First-principles data

tetragonal PtS (space group P42/m, no. 84) / r2SCAN with spin–orbit coupling (remark: The undoped crystal's own electrons and holes change the coefficient by 10 μV/K or more up to 10¹⁹ per cm³ at 600 K and up to 10²⁰ at 900 K, and the second set's often at heavier doping and lower temperature too. Those values, of which some even have their sign reversed, hang on the gap, and on giving electrons and holes the same relaxation time. r2SCAN usually makes a gap too narrow. HSE06 gives these bands a gap of 1.19 eV) / undoped Seebeck coefficient (300 K): -136 μV/K / undoped Seebeck coefficient (600 K): -94 μV/K / undoped Seebeck coefficient (900 K): -77 μV/K
sulvanite-type Cu3TaSe4 (space group P-43m, no. 215), calculated at 300 K / DFT (r2SCAN) / lattice thermal conductivity: 5.7 W/(m K) / isotopically pure lattice thermal conductivity: 5.7 W/(m K) / lattice thermal conductivity in 100 nm grains: 2.6 W/(m K) / lattice thermal diffusivity: 3.3 mm²/s / isochoric heat capacity: 1.73 MJ/(m³ K) / heat capacity weighted anharmonic linewidth percent of frequency: 1.9
ThReI (space group R-3m) / r2SCAN+rVV10 / wavelength (dip in reflectance): 460 nm / reflectance (dip in reflectance): 31 %
monoclinic MnTiSe4 (space group C2/m, no. 12) / r2SCAN+rVV10 (remark: metallic, and in good metals electrons carry most of the heat) / bulk over shear modulus: 1.77 / longitudinal sound speed: 3.36 km/s / transverse sound speed: 1.91 km/s / mean sound speed: 2.12 km/s / Debye temperature: 227 K / minimum lattice thermal conductivity: 0.52 W/(m K)